Compound, Symmetry, Functional, Remark, Magnetic moment [μB/formula unit]
TiCr2O6, P42/mnm, r²SCAN, -, 4.00
PbTiO4, I4_1md, r2SCAN+rVV10, -, 0.00
Na3VMn6Ga2As8, P-3m1, r²SCAN, -, 0.00
Ni4BeAs, Pmc2_1, r²SCAN, -, 0.00
YCo4Ni, P-6m2, PBE, -, 5.89
Mg3Pt6Co2Ni, C2/m, r²SCAN, another spin order may be lower, 5.85
LiNb8O9, Pmmm, r²SCAN, -, 0.00
Mg2RuGa, Fm-3m, r²SCAN, -, 0.00